Computed values

Ca3Ni2Zn2As4 in P-3m1 by r²SCAN => E_hull 45 meV per atom, E_coh 3.58 eV atom⁻¹, density of states at the Fermi energy 0.37 per eV per atom, band value of the electronic specific heat coefficient 9.7 mJ/(mol K²), crystallographic density Dx 5.07 g/cm3
CsMnP2Se7 in C2 by r2SCAN+rVV10 => E_hull 32 meV per atom, E_coh 3.26 eV atom⁻¹, density of states at the Fermi energy 0.19 per eV per atom, band value of the electronic specific heat coefficient 4.8 mJ/(mol K²), crystallographic density Dx 4.24 g/cm3
Sc4As3Se in Cmmm, orthorhombic by r²SCAN => E_hull 1 meV per atom, E_coh 5.10 eV atom⁻¹, density of states at the Fermi energy 0.24 per eV per atom, band value of the electronic specific heat coefficient 4.48 mJ/(mol K²), crystallographic density Dx 4.91 g/cm3
K3Na(SO4)2 in P-3m1 by r²SCAN => constant-volume heat capacity at 50 K 76 J/(mol K), constant-volume heat capacity at 100 K 150 J/(mol K), constant-volume heat capacity at 200 K 213 J/(mol K), constant-volume heat capacity at 298 K 251 J/(mol K), constant-volume heat capacity at 600 K 308 J/(mol K), constant-volume heat capacity at 1000 K 332 J/(mol K)
LaY2TaO7 in Cmcm, orthorhombic by r²SCAN => 50 K vibrational entropy 15 J/(mol K), 100 K vibrational entropy 59 J/(mol K), 200 K vibrational entropy 155 J/(mol K), 298 K vibrational entropy 234 J/(mol K), 600 K vibrational entropy 404 J/(mol K), 1000 K vibrational entropy 538 J/(mol K)
YNiZn in Pmma by r²SCAN => E_hull 15 meV per atom, E_coh 3.83 eV atom⁻¹, density of states at the Fermi energy 0.62 per eV per atom, band value of the electronic specific heat coefficient 4.41 mJ/(mol K²), crystallographic density Dx 6.60 g/cm3
CsLiSe in P4/nmm, tetragonal by GGA-PBEsol => constant-pressure heat capacity at room temperature 72.90 J/(mol K), third-law entropy at 298.15 K 120.30 J/(mol K), isotropically averaged refractive index n(λ → ∞) 2.145, birefringence n∥ − n⊥ relative to the optic axis -0.076
Co2NiAl5 in R-3m, rhombohedral, 4.5 GPa by PBEsol+DMFT => electronic specific heat coefficient Cel/T 48.704 mJ/(mol K²)
La3Mg7Al4 in C2/m, monoclinic by r²SCAN => E_hull 44 meV per atom, E_coh 2.97 eV atom⁻¹, density of states at the Fermi energy 0.37 per eV per atom, band value of the electronic specific heat coefficient 12.2 mJ/(mol K²), crystallographic density Dx 3.31 g/cm3
Y2PdGa2 in P4/mbm, tetragonal by r²SCAN => E_hull 77 meV per atom, E_coh 4.40 eV atom⁻¹, density of states at the Fermi energy 0.58 per eV per atom, band value of the electronic specific heat coefficient 6.85 mJ/(mol K²), crystallographic density Dx 6.70 g/cm3
Ti4FeNi in Cmmm, orthorhombic by PBEsol+DMFT => electronic specific heat coefficient Cel/T 19.488 mJ/(mol K²)
L12 Fe3Ge by PBEsol+DMFT => electronic specific heat coefficient Cel/T 110.80 mJ/(mol K²)